Simulation summary

Ag2CdGeSTe3 (space group Cm)
functional: DFT-HSE06
volume of the unit cell (16 atoms): 477.0 Å³